At the r²SCAN level, YLi5S4 in P2/m, monoclinic shows a total spin moment per formula unit of 0.00 μB.